Calculated properties

Crystal; System; Method; Remark; Charge-state transition level (1+/0) referenced to the VBM [eV]; Charge-state transition level (1+/0) under the CBM [eV]; Charge-state transition level (0/1−) referenced to the VBM [eV]; Charge-state transition level (0/1−) under the CBM [eV]; Charge-state transition level (1+/1−) referenced to the VBM [eV]; Charge-state transition level (1+/1−) under the CBM [eV]
Si33.33O66.67 glass; Br_{O}, mean over sites; HSE06; "this method failed its lab check; a learned potential made the glass; HSE06 spreads holes too much in silica; the carrier often lies away from the defect"; 5.08; 2.41; 5.16; 2.33; 5.12; 2.37